Computed values

beta-molybdenum diboride (R$\bar{3}$m, no. 166)
functional: G0W0@r2SCAN
lifetime of electrons at 2 eV by G0W0: 9.8 fs
inelastic mean free path of electrons at 2 eV by G0W0: 4.2 nm
inelastic mean free path of electrons at 5 eV by G0W0: 1.5 nm
lifetime of holes at 2 eV by G0W0: 12.3 fs
inelastic mean free path of holes at 2 eV by G0W0: 4.2 nm

Al$_{8}$CoTi$_{2}$ (P4/mmm, no. 123)
functional: G0W0@r2SCAN
lifetime of electrons at 2 eV by G0W0: 4.5 fs
inelastic mean free path of electrons at 2 eV by G0W0: 1.8 nm
inelastic mean free path of electrons at 5 eV by G0W0: 0.8 nm
lifetime of holes at 2 eV by G0W0: 6.6 fs
inelastic mean free path of holes at 2 eV by G0W0: 2.1 nm

BiCu (Pmma, no. 51)
functional: G0W0@r2SCAN
lifetime of electrons at 2 eV by G0W0: 13.1 fs
inelastic mean free path of electrons at 2 eV by G0W0: 13.5 nm
inelastic mean free path of electrons at 5 eV by G0W0: 2.1 nm
lifetime of holes at 2 eV by G0W0: 13.1 fs
inelastic mean free path of holes at 2 eV by G0W0: 2.7 nm

CdIn (P4/nmm, no. 129)
functional: G0W0@r2SCAN
lifetime of electrons at 2 eV by G0W0: 12.7 fs
inelastic mean free path of electrons at 2 eV by G0W0: 19.5 nm
inelastic mean free path of electrons at 5 eV by G0W0: 4.2 nm
lifetime of holes at 2 eV by G0W0: 11.4 fs
inelastic mean free path of holes at 2 eV by G0W0: 15.3 nm

Hf$_{4}$N$_{4}$Sc (I4/m, no. 87)
functional: G0W0@r2SCAN
lifetime of electrons at 2 eV by G0W0: 6.8 fs
inelastic mean free path of electrons at 2 eV by G0W0: 3.6 nm
inelastic mean free path of electrons at 5 eV by G0W0: 0.5 nm
lifetime of holes at 2 eV by G0W0: 6.0 fs
inelastic mean free path of holes at 2 eV by G0W0: 2.1 nm

C$_{4}$Nb$_{3}$Zr (I4/mmm, no. 139)
functional: G0W0@r2SCAN
lifetime of electrons at 2 eV by G0W0: 7.6 fs
inelastic mean free path of electrons at 2 eV by G0W0: 3.2 nm
inelastic mean free path of electrons at 5 eV by G0W0: 1.4 nm
lifetime of holes at 2 eV by G0W0: 11.0 fs
inelastic mean free path of holes at 2 eV by G0W0: 8.7 nm

C$_{4}$TaW$_{3}$ (P$\bar{6}$m2, no. 187)
functional: G0W0@r2SCAN
lifetime of electrons at 2 eV by G0W0: 15.4 fs
inelastic mean free path of electrons at 2 eV by G0W0: 7.3 nm
inelastic mean free path of electrons at 5 eV by G0W0: 1.6 nm
lifetime of holes at 2 eV by G0W0: 7.2 fs
inelastic mean free path of holes at 2 eV by G0W0: 2.0 nm

Bi$_{2}$Li$_{2}$Sr (P4/nmm, no. 129)
functional: G0W0@r2SCAN
lifetime of electrons at 2 eV by G0W0: 22.2 fs
inelastic mean free path of electrons at 2 eV by G0W0: 11.3 nm
inelastic mean free path of electrons at 5 eV by G0W0: 1.65 nm
lifetime of holes at 2 eV by G0W0: 2.2 fs
inelastic mean free path of holes at 2 eV by G0W0: 1.1 nm